We ran DFT-r2SCAN on Ba2NdGaO5 (space group P21) and found that its volume of the unit cell is 310.9 Å³ and its number of atoms in the cell is 18.